orthorhombic BiInS3 (No. 62) (T = 300 K) was studied in r2SCAN+rVV10, where its lattice thermal conductivity equals 1.6 W/(m K), its isotopically pure lattice thermal conductivity equals 1.6 W/(m K), its lattice thermal conductivity in 100 nm grains equals 1.2 W/(m K), its lattice thermal diffusivity equals 0.97 mm²/s, its isochoric heat capacity equals 1.61 MJ/(m³ K) and its heat capacity weighted anharmonic linewidth percent of frequency equals 3.7.
hexagonal K6CoS4 (No. 186) (T = 300 K) was studied in r2SCAN+rVV10, where its lattice thermal conductivity (a) equals 1.4 W/(m K), its lattice thermal conductivity (b) equals 1.4 W/(m K) and its lattice thermal conductivity (c) equals 1.5 W/(m K).